Computed values

compound, space group, case, functional, remark, ΔM_net [μ_B]
Cu₂HfTe₃ (copper hafnium telluride), "C2/m, No. 12", "V_Te[0], site 4i at 0.42 0 0.64, Te-rich", r²SCAN, ends as Cu on Te's site beside a vacancy of Cu, 0.0